Simulation summary

| formula | symmetry | system | theory | result |
|---|---|---|---|---|
| LaAl12O19 | P63mc | (10-11) surface, ending in La over 2 O, 3 O (out of 5 O), 3 Al (out of Al3O2), Al (out of AlO), Al (out of AlO), AlO4 (out of Al2O4) and 2 O and, on the other side, ending in Al (out of Al2O4) over O (out of AlO), O (out of AlO), 2 O (out of Al3O2), 2 O (out of 5 O) and 2 Al | DFT-r2SCAN | average surface formation energy 1.28 J/m2; tensile surface stress averaged over both faces and all in-plane directions 3.2 N/m |
| CoRu₃ | No. 187 | (10-11) surface plane, Co-terminated, with Ru beneath and, on the other side, Ru-terminated, with Ru and Ru beneath | DFT-r2SCAN | average surface formation energy 2.90 J/m2; tensile surface stress averaged over both faces and all in-plane directions 1.7 N/m |
| Fe₁₁Si₅ | No. 221 | (100) surface plane, terminated by 4 Fe, with FeSi₃ beneath and, on the other side, Fe₂Si₂-terminated, with 4 Fe beneath | DFT-r2SCAN | average surface formation energy 2.20 J/m2; tensile surface stress averaged over both faces and all in-plane directions 3.0 N/m |
| ordered Sr₀.₅Ca₀.₅TiO₃ | No. 26 | (100) surface plane, CaO-terminated, with O beneath and, on the other side, O-terminated, with Ti beneath | DFT-r2SCAN | average surface formation energy 1.24 J/m2; offset of occupied surface levels above the VB edge 1.16 eV; unoccupied surface-state depth (Ec − Ess) 0.22 eV; tensile surface stress averaged over both faces and all in-plane directions 0.9 N/m |
| Co₅Al₃ | No. 65 | (110) surface plane, CoAl-terminated, with CoAl and 2 Co beneath and, on the other side, CoAl-terminated, with 2 Co beneath | DFT-r2SCAN | average surface formation energy 2.52 J/m2; tensile surface stress averaged over both faces and all in-plane directions 1.7 N/m |
| L12 PdCu₃ | - | (100) surface plane, PdCu-terminated, with 2 Cu beneath and, on the other side, terminated by 2 Cu, with PdCu beneath | DFT-r2SCAN | average surface formation energy 1.75 J/m2; tensile surface stress averaged over both faces and all in-plane directions 1.9 N/m |
| 6H-perovskite Ba₃YIr₂O₉ | - | (0001) surface plane, BaO₃-terminated, with Ir beneath and, on the other side, Ir-terminated, with BaO₃ beneath | DFT-r2SCAN | average surface formation energy 1.33 J/m2; tensile surface stress averaged over both faces and all in-plane directions -1.1 N/m |
| ZrRhZn | No. 63 | (001) surface plane, Zn-terminated, with ZrRh beneath and, on the other side, ZrRh-terminated, with Zn beneath | DFT-r2SCAN | average surface formation energy 1.78 J/m2; tensile surface stress averaged over both faces and all in-plane directions 1.5 N/m |
| URhIn | No. 189 | (0001) surface plane, Rh₂In₃-terminated, with U₃Rh beneath and, on the other side, U₃Rh-terminated, with Rh₂In₃ beneath | DFT-r2SCAN | average surface formation energy 1.39 J/m2; tensile surface stress averaged over both faces and all in-plane directions 1.2 N/m |
| zinc-blende Ge₀.₅Si₀.₅ | No. 216 | (111) surface plane, Si-terminated, with Ge beneath and, on the other side, Ge-terminated, with Si beneath | DFT-r2SCAN | average surface formation energy 1.59 J/m2; tensile surface stress averaged over both faces and all in-plane directions -0.6 N/m |
| Mg₂NiRh₅B₂ | No. 127 | (210) surface plane, Mg-terminated, with NiRh (out of NiRh₃) and Mg beneath and, on the other side, Mg-terminated, with 2 Rh (out of NiRh₃) and Mg beneath | DFT-r2SCAN | average surface formation energy 2.08 J/m2; tensile surface stress averaged over both faces and all in-plane directions 1.5 N/m |
| LaRh₂Ge₂ | No. 139 | (001) surface plane, Ge-terminated, with 2 Rh beneath and, on the other side, La-terminated, with Ge beneath | DFT-r2SCAN | average surface formation energy 1.16 J/m2; tensile surface stress averaged over both faces and all in-plane directions 0.3 N/m |